Simulation summary

We ran DFT-r2SCAN on K2PtCl6-type Rb2HfCl6 and found that its magnetic moment is 0.00 μB per formula unit.

We ran DFT-r2SCAN on YFe8Ni4 [I4/mmm] and found that its magnetic moment is 24.88 μB per formula unit.

We ran r2SCANh on Sr2ZrTiO6 [I4/m] and found that its magnetic moment is 0.00 μB per formula unit.

When MnHgSe2 [R3m] is calculated with DFT-PBEsol (remark: not the ground state), the magnetic moment is 4.99 μB per formula unit.

We ran DFT-PBEsol on Co4Rh5Zn [P4/mmm] and found that its magnetic moment is 7.26 μB per formula unit.

When PtZnGa [F-43m] is calculated with DFT-r2SCAN, the magnetic moment is 0.00 μB per formula unit.

When Ba5(BO3)3F [Pnma] is calculated with DFT-r2SCAN, the magnetic moment is 0.00 μB per formula unit.

We ran vdW-DF-C09 on SnZnTiTe4 [R3m] and found that its magnetic moment is 0.18 μB per formula unit.

We ran DFT-r2SCAN on D03 Fe3Ga and found that its magnetic moment is 7.67 μB per formula unit.

When Heusler Ru2MnSi is calculated with AM05 (remark: in its own antiferromagnetic order), the magnetic moment is 0.00 μB per formula unit.

When Pr2Ni2ON3 [Fmmm] is calculated with DFT-PBEsol (remark: another spin order may be lower), the magnetic moment is 2.29 μB per formula unit.

We ran DFT-PBE on Co4HfVSi4 [Cmmm] (remark: another spin order may be lower) and found that its magnetic moment is 1.09 μB per formula unit.

When CoAgCuPd [P3m1] is calculated with DFT-PBEsol (remark: another spin order may be lower), the magnetic moment is 2.00 μB per formula unit.

When MnCu3 [Cmmm] is calculated with DFT-PBEsol (remark: not the ground state), the magnetic moment is 3.55 μB per formula unit.

We ran DFT-r2SCAN on Th4RhSn4 [P-43m] and found that its magnetic moment is 0.00 μB per formula unit.

When Ta2Mo2O11 [P-1] is calculated with HSEsol, the magnetic moment is 0.00 μB per formula unit.